DFT results

InHf2ZrS6 [Cm] | r²SCAN+rVV10 | conventional cell volume (20 atoms) 468.2 Å³ | volume per atom 23.41 Å³
ThCr2Si2-type BaRu2As2 | DFT (r2SCAN) | volume of the conventional unit cell 216.3 Å³ | number of formula units Z 2 | volume per atom 21.63 Å³
SrAuBi [R3m] | DFT (r2SCAN) | unit cell volume (hexagonal axes, Z = 6) 557.6 Å³
H2AlCl5 [P1] | HSE06+D3(BJ) | cell volume V (8 atoms) 187.1 Å³
TiTaAl6 [C2/m] | DFT (LDA) | cell volume 242.5 Å³ | number of formula units Z 2
cubic Li3Bi [Fm-3m] | r²SCAN+rVV10 | unit cell volume (Z = 4) 297.3 Å³
Ta (tantalum metal) [Im-3m] | RPBE | unit cell volume (2 atoms) 37.18 Å³
TiNb2Si3Ge3 [C2] | HSE03 | conventional cell volume (18 atoms) 271.4 Å³
NaCu2PdCl6 [R-3] | DFT (r2SCAN) | volume of the unit cell (hexagonal axes) 667.2 Å³ | number of atoms in the cell 30 | volume per atom 22.24 Å³
Ni4AgCu [Amm2] | DFT (r2SCAN) | unit cell volume 142.2 Å³ | number of atoms in the cell 12
Ga2Sn4BiAs [Aem2] | DFT (r2SCAN) | cell volume V (Z = 4) 1008 Å³
rocksalt cobalt monoxide | DFT (r2SCAN) | volume of the conventional unit cell (8 atoms) 75.84 Å³